Compound  Symmetry  Case  Theory  Remark  Result
AlMoSb  I4mm  -  PBEsol+DMFT  -  Sommerfeld coefficient γ 0.948 mJ/(mol K²)
AlAg₂Sc₂  Cmmm  -  r2SCAN  -  E_hull 73 meV per atom; cohesive energy per atom 3.77 eV atom⁻¹; N(EF) 0.68 per eV per atom; band-structure Sommerfeld coefficient γ_band 8.00 mJ/(mol K²); D_calc 5.72 g cm⁻³
Mo₃ThCdO₁₂  P6₃/m  -  r2SCAN  -  phonon contribution to the entropy (T = 50 K) 41 J/(mol K); phonon contribution to the entropy (T = 100 K) 124 J/(mol K); phonon contribution to the entropy (T = 200 K) 275 J/(mol K); phonon contribution to the entropy (T = 298 K) 393 J/(mol K); phonon contribution to the entropy (T = 600 K) 643 J/(mol K); phonon contribution to the entropy (T = 1000 K) 847 J/(mol K)
YSn2  Cmcm  -  r2SCAN  -  phonon contribution to the entropy (T = 50 K) 19.2 J/(mol K); phonon contribution to the entropy (T = 100 K) 53.1 J/(mol K); phonon contribution to the entropy (T = 200 K) 99.0 J/(mol K); phonon contribution to the entropy (T = 298 K) 127.5 J/(mol K); phonon contribution to the entropy (T = 600 K) 179.1 J/(mol K); phonon contribution to the entropy (T = 1000 K) 217.2 J/(mol K)
ZnSr₃N  Pm3̄m  -  r²SCAN+rVV10  -  E_hull 66 meV per atom; cohesive energy per atom 2.90 eV atom⁻¹; N(EF) 0.04 per eV per atom; band-structure Sommerfeld coefficient γ_band 0.45 mJ/(mol K²); D_calc 4.00 g cm⁻³
AlCo₂Mn₂Ti₂Ge  P4̄m2  on the lattice of Ti2Mn2Ir2AlGe  PBEsol+DMFT  -  Sommerfeld coefficient γ 63.232 mJ/(mol K²)
NiCoMn₆  P6̄m2  -  PBEsol+DMFT  -  Sommerfeld coefficient γ 39.232 mJ/(mol K²)
CsBi2Cl8  Cmmm  -  r²SCAN+rVV10  -  E_hull 40 meV per atom; cohesive energy per atom 2.84 eV atom⁻¹; N(EF) 0.04 per eV per atom; band-structure Sommerfeld coefficient γ_band 1.1 mJ/(mol K²); D_calc 4.44 g cm⁻³; formation enthalpy with spin-orbit coupling -1.267 eV atom⁻¹
Pd₃Sr₂Ba₃  Cm  -  r2SCAN  -  E_hull 91 meV per atom; cohesive energy per atom 3.16 eV atom⁻¹; N(EF) 0.61 per eV per atom; band-structure Sommerfeld coefficient γ_band 11.60 mJ/(mol K²); D_calc 4.45 g cm⁻³
Cr₂SrAs₂  I4/mmm  -  r2SCAN  -  E_hull 0.0 meV per atom; cohesive energy per atom 3.61 eV atom⁻¹; N(EF) 0.51 per eV per atom; band-structure Sommerfeld coefficient γ_band 6.00 mJ/(mol K²); D_calc 5.43 g cm⁻³
RhPd2Pt  P63/mmc  -  r2SCAN  -  E_hull 47 meV per atom; cohesive energy per atom 4.81 eV atom⁻¹; N(EF) 1.25 per eV per atom; band-structure Sommerfeld coefficient γ_band 11.76 mJ/(mol K²); D_calc 14.31 g cm⁻³; formation enthalpy with spin-orbit coupling 0.022 eV atom⁻¹
NiPd3Al4  P4/mmm  -  r2SCAN  -  E_hull 35 meV per atom; cohesive energy per atom 4.74 eV atom⁻¹; N(EF) 0.32 per eV per atom; band-structure Sommerfeld coefficient γ_band 6.08 mJ/(mol K²); D_calc 7.42 g cm⁻³
Li2SiS3  Cmc21  -  r²SCAN, harmonic, at constant volume  -  r²SCAN-calculated harmonic lattice heat capacity Cv at 298 K 124.2 J/(mol K)
CuNi₃Ca₂P₄  P4̄m2  -  r2SCAN  -  E_hull 33 meV per atom; cohesive energy per atom 4.39 eV atom⁻¹; N(EF) 0.34 per eV per atom; band-structure Sommerfeld coefficient γ_band 7.9 mJ/(mol K²); D_calc 5.04 g cm⁻³
AlWO4  Cmmm  -  r²SCAN+U  -  phonon contribution to the entropy (T = 50 K) 4.8 J/(mol K); phonon contribution to the entropy (T = 100 K) 18.6 J/(mol K); phonon contribution to the entropy (T = 200 K) 55.2 J/(mol K); phonon contribution to the entropy (T = 298 K) 91.2 J/(mol K); phonon contribution to the entropy (T = 600 K) 176.4 J/(mol K); phonon contribution to the entropy (T = 1000 K) 247.8 J/(mol K)
Cd₂HgSe₂S  Cmc2₁  -  r²SCAN+rVV10  -  phonon contribution to the entropy (T = 50 K) 60.0 J/(mol K); phonon contribution to the entropy (T = 100 K) 120.6 J/(mol K); phonon contribution to the entropy (T = 200 K) 206.4 J/(mol K); phonon contribution to the entropy (T = 298 K) 262.2 J/(mol K); phonon contribution to the entropy (T = 600 K) 364.2 J/(mol K); phonon contribution to the entropy (T = 1000 K) 439.8 J/(mol K)
AlIn₃Mg₁₂  P4/mmm  -  r2SCAN  -  E_hull 6 meV per atom; cohesive energy per atom 2.04 eV atom⁻¹; N(EF) 0.37 per eV per atom; band-structure Sommerfeld coefficient γ_band 14.1 mJ/(mol K²); D_calc 3.15 g cm⁻³
Ta₂Zn₄O₉  P3̄c1  -  r2SCAN  -  constant-volume heat capacity at 50 K 54 J/(mol K); constant-volume heat capacity at 100 K 135 J/(mol K); constant-volume heat capacity at 200 K 240 J/(mol K); constant-volume heat capacity at 298 K 294 J/(mol K); constant-volume heat capacity at 600 K 350 J/(mol K); constant-volume heat capacity at 1000 K 364 J/(mol K)
AgIrTeO6  P-31c  -  r2SCAN  -  constant-volume heat capacity at 50 K 36.0 J/(mol K); constant-volume heat capacity at 100 K 77.4 J/(mol K); constant-volume heat capacity at 200 K 137.7 J/(mol K); constant-volume heat capacity at 298 K 172.8 J/(mol K); constant-volume heat capacity at 600 K 208.8 J/(mol K); constant-volume heat capacity at 1000 K 218.7 J/(mol K)
InNi₂La  Pmma  -  r2SCAN  -  constant-volume heat capacity at 50 K 40.8 J/(mol K); constant-volume heat capacity at 100 K 74.8 J/(mol K); constant-volume heat capacity at 200 K 92.4 J/(mol K); constant-volume heat capacity at 298 K 96.4 J/(mol K); constant-volume heat capacity at 600 K 98.8 J/(mol K); constant-volume heat capacity at 1000 K 99.6 J/(mol K)
Pd₂LaSrSb₂  P6₃/mmc  -  r²SCAN+rVV10  -  E_hull 8 meV per atom; cohesive energy per atom 4.58 eV atom⁻¹; N(EF) 0.28 per eV per atom; band-structure Sommerfeld coefficient γ_band 3.96 mJ/(mol K²); D_calc 7.24 g cm⁻³; formation enthalpy with spin-orbit coupling -1.136 eV atom⁻¹
non-crystalline 79.5HfO₂–20.5Al₂O₃ (mol%)  -  -  r²SCAN+rVV10  a learned potential made the glass  vibrational entropy at 300 K 2.18 k_B per atom; ZPVE 74.6 meV per atom
Y3InN  Pm-3m  -  r2SCAN  -  E_hull 0.0 meV per atom; cohesive energy per atom 5.09 eV atom⁻¹; N(EF) 0.40 per eV per atom; band-structure Sommerfeld coefficient γ_band 4.65 mJ/(mol K²); D_calc 5.90 g cm⁻³
Pt2Ni3Al5  P4/mmm  (110) surface, 6.3 Å film  PBEsol+DMFT  -  Sommerfeld coefficient γ 13.12 mJ/(mol K²)